First-principles data

According to r2SCAN meta-GGA, Ga₂AlAs₂P [Imm2] has a cell volume (Z = 2) of 263.4 Å³.